DFT results

Task: estimate the r2SCAN+rVV10 result for orthorhombic AgCd₂InS₄ (space group Pmn2₁).
Answer: cell volume V (Z = 2) 394.7 Å³

Task: estimate the DFT-r2SCAN result for La2HfCo (space group Pnma).
Answer: unit cell volume (Z = 4) 416.3 Å³ and volume per atom 26.02 Å³

Task: estimate the DFT-PBE result for rhombohedral Pb₂ZrHfO₆ (space group R3m).
Answer: conventional cell volume (hexagonal axes) 444.9 Å³ and number of formula units Z 3

Task: estimate the DFT-r2SCAN result for Al2PuN3 (space group Cmc21).
Answer: conventional cell volume (24 atoms) 306.5 Å³